Computed values

r2SCAN meta-GGA run on TiC (I4/mmm, #139) finished: unit cell volume = 40.53 Å³, number of atoms in the cell = 4
r2SCAN meta-GGA run on BeP2 (C2/c, #15) finished: volume of the unit cell (48 atoms) = 757.9 Å³
PET-MAD-S 1.6 (machine-learned potential) run on GaSnTe2 (P4/mmm, #123) finished: cell volume (Z = 1) = 117.1 Å³
r2SCAN meta-GGA run on C15 LaOs2 finished: unit-cell volume (Z = 8) = 460.8 Å³
r2SCAN meta-GGA run on CaAgGe2O6 (C2/c, #15) finished: conventional cell volume = 548.0 Å³, number of atoms in the cell = 40
r2SCANh run on AuGaO2 (P6_3/mmc, #194) finished: cell volume V = 95.44 Å³, number of formula units Z = 2
r2SCAN meta-GGA run on β-Na3AlF6 (Immm, #71) finished: conventional cell volume (Z = 2) = 245.8 Å³
r2SCAN meta-GGA run on RbIr4Ge3 (P4/mmm, #123) finished: unit cell volume (Z = 1) = 161.7 Å³
DFT (PBE) run on Li3NbO4 (Pmn2_1, #31) finished: volume of the unit cell = 185.6 Å³, number of atoms in the cell = 16, volume per atom = 11.60 Å³
BEEF-vdW run on Sc2TiN3 (Immm, #71) finished: cell volume = 129.6 Å³, number of atoms in the cell = 12
DFT-LDA run on Bi4Sb4SeSTe10 (P1) finished: volume of the unit cell = 611.3 Å³, number of formula units Z = 1
r2SCAN+rVV10 run on Mg2NiN2 (R-3m, #166) finished: volume of the conventional unit cell (hexagonal axes, 15 atoms) = 198.5 Å³, volume per atom = 13.23 Å³